Computed values

compound & symmetry & functional & total moment μ$_{tot}$ [μB per formula unit] \\
\hline
rhombohedral ZrRbAsS & R3m & HSE06 & 0.00 \\
trigonal Cu$_2$Pt$_{13}$Ni$_3$ & P$\bar{3}$1m & r2SCAN & 3.26 \\
HgMoF6 & R-3 & r2SCAN+U & 0.00 \\
monoclinic Ga$_2$Pt$_3$Mn & C2/m & r2SCAN & 0.00 \\